B10Hf4O2RbSc2 (P3m1, No. 156) by r2SCAN, for its lowest face -> γ_s 0.22 J m-2, electron work function 2.61 eV
YHfIr2 (P4/mmm) by PBEsol -> lowest zone-center optical phonon frequency (negative if imaginary) 85.81 cm^-1, ab-plane electron-phonon resistivity at room temperature 25.69 micro-ohm cm, phonon-induced electrical resistivity in the c direction at room temperature 16.50 micro-ohm cm, electron-phonon coupling strength λ 0.472, conduction-electron mean free path at room temperature 7.556 nm